First-principles data

PBE+U predicts that CdZnMnO4 (space group P4122) (remark: another spin order may be lower) has a magnetic moment per formula unit of 3.00 μB.
r²SCAN gives PdCs<sub>2</sub>Sb<sub>2</sub> (space group #123) a magnetic moment per formula unit of 0.00 μB.
r²SCAN predicts that Y3RhAl5 (space group R3m) has a magnetic moment per formula unit of 0.00 μB.
r²SCAN predicts that Cu<sub>3</sub>Sr (space group #147) has a magnetic moment per formula unit of 0.00 μB.
r²SCAN predicts that NaGdCu8Mg2Si4Te4Se12 (space group Pm) (remark: the magnetic order is undecided) has a magnetic moment per formula unit of 7.00 μB.
r²SCAN predicts that RhYH<sub>3</sub> (space group #63) has a magnetic moment per formula unit of 0.00 μB.
WC predicts that Pb<sub>2</sub>FeMnLa (space group #119) (remark: not the ground state) has a magnetic moment per formula unit of 6.33 μB.
HSE06 gives FeTe (space group Cmme) a magnetic moment per formula unit of 0.00 μB.
HSE06 gives Cs2NaVClF5 (space group I4mm) (remark: another spin order may be lower) a magnetic moment per formula unit of 2.0 μB.
r²SCAN predicts that MnWP<sub>2</sub> (space group #11) has a magnetic moment per formula unit of 0.00 μB.
r²SCAN gives Sn<sub>2</sub>Sc<sub>8</sub>BaTe<sub>8</sub> (space group #51) a magnetic moment per formula unit of 0.00 μB.
r2SCAN+U gives Al1 Fe1 O8 P2 (space group C2, #5) a magnetic moment per formula unit of 0.00 μB.